Q: What does r²SCAN+rVV10 give for Tl9CmTe6 (I4/m, #87)?
A: The net moment is 0.00 μB per formula unit.